| Crystal | Space group | Case | Method | Remark | Result |
|---|---|---|---|---|---|
| AlNi₅P₂ | Immm | - | r²SCAN | - | atomic volume 12 Å3/atom |
| Cu₂TaZrGe₄ | P4mm | - | r²SCAN | - | atomic volume 16 Å3/atom |
| Sr0.5Ca0.5WO4 | I41/a | random alloy | HSE | - | theoretical energy band gap 5.9 eV |
| La₄O₄Se₂S | Amm2 | - | r²SCAN | - | E_hull 2 meV per atom; cohesive energy of the solid 6.33 eV per atom; ρ_calc 5.90 g cm⁻³ |
| ScMn2BC | Cmcm | - | r²SCAN | - | reflectance at 450 nm 52 %; reflectance at 550 nm 52 %; reflectance at 633 nm 55 %; reflectance at 650 nm 54 % |
| wurtzite CdS | P6₃mc | antisite S on the Cd sublattice | DD-RSH-CAM | further charges may be stable | (3+/2+) triple donor level above the valence band 0.07 eV; (3+/2+) triple donor level below the conduction band 2.75 eV; (2+/1+) double donor level above the valence band 0.79 eV; (2+/1+) double donor level below the conduction band 2.03 eV; (1+/0) donor level above the valence band 1.08 eV; donor ionization energy (1+/0) 1.74 eV |
| Zn₂PO₅H | P1̄ | - | r²SCAN | - | effective mass mn* for electrons 11° away from the a axis 0.41 mₑ; electron effective mass m* along a direction tilted 11° from the reciprocal axis b* 0.43 mₑ; electron effective mass along a direction 11° from [001] 0.46 mₑ |
| sphalerite ZnTe | - | hole transport | HSE06 + spin-orbit coupling | - | 600 K Seebeck coefficient when doped to 1e+18 carriers per cubic centimeter 545 uV/K; 600 K Seebeck coefficient when doped to 1e+19 carriers per cubic centimeter 348 uV/K; 600 K Seebeck coefficient when doped to 1e+20 carriers per cubic centimeter 167 uV/K; 600 K Seebeck coefficient when doped to 1e+21 carriers per cubic centimeter 56 uV/K |
| SnPd₂Ca₅ | I4/mcm | - | r²SCAN | - | magnetic polarization J 0.019 T; Fermi-level spin polarization 19 % |
| BiAuPd₄ | C2/m | - | r²SCAN | - | number of electrons in occupied 6p states per Bi atom 3.0; band center ε_6p − EF of occupied Bi states -4.48 eV |
| ordered AgIn₀.₅Ga₀.₅Se₀.₅Te₁.₅ | P1 | at 6 GPa | PET-OMat-S (machine-learned potential) | - | lowest optical-branch frequency at the BZ center (negative for an imaginary mode) 16.04 cm⁻¹ |
| Al₂MnV₃ | P4mm | - | r2SCAN + spin-orbit coupling | - | total spin magnetisation (μ₀M_spin) 0.06 T |
| MnPdRuO6 | C2/c | - | r2SCAN+U | - | shear modulus G 79.5 GPa; modulus of elasticity 205 GPa; Poisson's ratio ν 0.29; ρ_calc 6.28 g cm⁻³; bulk modulus B 147 GPa; universal anisotropy index A^U 0.94 |
| Ti4O | Pm-3m | - | HSE | - | density of states within about 0.2 eV of the Fermi energy 0.478 states/eV per atom; GH 105.7 GPa; Young's modulus (Voigt–Reuss–Hill average) 262.8 GPa; C11 276.2 GPa; C12 117.8 GPa; C44 128.2 GPa |
| AgHgC₂O₆ | C2/c | - | r²SCAN | - | electric field gradient Vzz at Ag 8.32 ×10²¹ V/m²; carbon electric field gradient (EFG) asymmetry parameter 0.04 |
| C10H11NO4 | P-1 | - | r2SCAN+rVV10 | - | shear modulus G 7.4 GPa; modulus of elasticity 19.3 GPa; Poisson's ratio ν 0.30; ρ_calc 1.52 g cm⁻³; bulk modulus B 12.9 GPa; universal anisotropy index A^U 7.3 |
| Ge₂Ga₂S₅ | P3̄m1 | - | vdW-DF-C09 | - | formation energy from the elements -0.7 eV per atom |
| LaSrO₄ | C2/m | C2/m order with 64% unlike pairs | N12 | doubtful: it includes the strain energy of another functional's geometry | ΔE relative to the Cm configuration -6.541 meV per atom |
| TiZrAs | I4/mmm | at 10 GPa | PBEsol+SOC | - | density of states within about 0.2 eV of the Fermi energy 0.525 states/eV per atom |
| La2Au2As3 | C2/m | - | r²SCAN | - | DOS(EF) 0.025 per eV per atom |
| Sn₃Hf₂S₁₀ | P3̄m1 | +5.4% shear strain between [11-20] and [0001] | MACE-MPA-0+D3(BJ) (machine-learned potential) | - | lowest optical-branch frequency at the BZ center (negative for an imaginary mode) 10.18 cm⁻¹ |
| CsTiF4 | P4/nmm | (100) surface, ending in F over TiF, from the bulk band edges | HSE | - | E_vac − E_VBM 5.8 eV |
| TaTi | Imma | - | HSE | - | formation energy from the elements 0.1 eV per atom |
| BiPd₃ | Pmma | (001) surface, terminated by PdBi over 4 Pd | r²SCAN | - | vacuum work function 4.7 eV |